Calculated properties

r²SCAN+U and HSE06 gives cerium zirconium fluoride (CeZrF7) in P21 a strongest infrared line of 479 cm-1, a strongest infrared line's intensity of 830 km/mol, a total infrared intensity of 3854 km/mol and a highest polar longitudinal frequency of 625 cm-1.

DFT-r2SCAN gives potassium lithium praseodymium fluoride (K5Li2PrF10) in Pnma a hole mass (along a) of 6.3 m_e and a hole mass (along b) of 44 m_e.

r²SCAN+rVV10 predicts that Sc2PBr2 in P-3m1 has a field gradient Vzz (Sc) of 0.04 ×10²¹ V/m², a field gradient's asymmetry (Sc) of 0.00, a quadrupole coupling size (Sc) of 0.215 MHz, a highest NQR line (Sc) of 0.046 MHz, a field gradient Vzz (P) of -0.07 ×10²¹ V/m² and a field gradient's asymmetry (P) of 0.00.

HSE06+D3(BJ) predicts that Br3 Sb1 in P-1 (P = 4 GPa) has a computed band gap of 2.58 eV.

DFT-r2SCAN gives lutetium molybdenum oxide (Lu2MoO5) in I4/m a formation energy of -3.05 eV/atom.

DFT-r2SCAN predicts that the (010) surface of scandium arsenide (Sc3As2) in Pnma (5.8-Å-thick slab) has a mean distance to the nearest neighbour of 2.711 Å, a distance between the film's outermost nuclei of 4.029 Å and a shortest distance between two atoms of 2.687 Å.

DFT-r2SCAN predicts that lithium tantalum bismuth oxide (Li2TaBiO6) in R3 (under biaxial strain of +1% in the (0001) plane) has an energy relative to the unstrained cell of 1.521 meV/atom and a mean in-plane stress, positive in tension of 2.191 GPa.

DFT-PBEsol gives tungsten molybdenum carbide (W3MoC4) in Cmm2 a lowest optical phonon at the zone centre (negative if imaginary) of 175.9 cm⁻¹, an electron-phonon coupling constant λ of 0.158 and an electrons' mean free path at 300 K of 23.43 nm.